{"compound": "tetragonal IrPtAl2", "space_group": "P4/mmm", "method": "PET-OMAD-S (machine-learned potential)", "volume of the conventional unit cell (4 atoms) [Å³]": 55.51, "volume per atom [Å³]": 13.88}
{"compound": "triclinic FeRh2Se4", "space_group": "P-1", "method": "DFT (PBEsol)", "unit cell volume [Å³]": 119.0, "number of atoms in the cell": 7}
{"compound": "trigonal In2PSb", "space_group": "P3m1", "method": "DFT (LDA)", "unit cell volume [Å³]": 116.6, "number of atoms in the cell": 4}
{"compound": "Zn4SnGeSi2N8", "space_group": "P1", "method": "DFT (PBE)", "volume of the unit cell [Å³]": 186.4, "number of atoms in the cell": 16}
{"compound": "Sr9Y2O12", "space_group": "P-3m1", "method": "r2SCAN+rVV10", "cell volume [Å³]": 745.7, "number of atoms in the cell": 46}
{"compound": "tetragonal Na4OCl2", "space_group": "I4/mmm", "method": "DFT (r2SCAN)", "unit cell volume (14 atoms) [Å³]": 274.8, "volume per atom [Å³]": 19.63}
{"compound": "hexagonal NaZr6Ni3As7", "space_group": "P-6m2", "method": "DFT (r2SCAN)", "unit cell volume [Å³]": 316.7, "number of atoms in the cell": 17}
{"compound": "V2Pd", "space_group": "P4/nmm", "method": "PET-OMat-S (machine-learned potential)", "conventional cell volume (6 atoms) [Å³]": 84.55}
{"compound": "hexagonal ZrCr2B6", "space_group": "P6/mmm", "method": "DFT (r2SCAN)", "cell volume [Å³]": 77.85, "number of atoms in the cell": 9, "volume per atom [Å³]": 8.650}
{"compound": "SrCaH2F2", "space_group": "P21/m", "method": "optB86b-vdW", "cell volume [Å³]": 166.8, "number of atoms in the cell": 12}
{"compound": "RuB2", "space_group": "Pmmn", "method": "optB86b-vdW", "unit-cell volume (6 atoms) [Å³]": 53.93}
{"compound": "trigonal FeCo6Pd", "space_group": "P3m1", "method": "PET-OMat-S (machine-learned potential)", "cell volume V (8 atoms) [Å³]": 92.91}